hexagonal Ca₂VIr₃ (P6₃/mmc), Ti_V, 1 out of 6
functional: HSE06
density of states within about 0.4 eV of the Fermi level: 0.505 states/eV per atom

tetragonal CaYBiTe₂ (P4/nmm)
functional: r2SCAN+rVV10
net moment: 0.00 μB per atom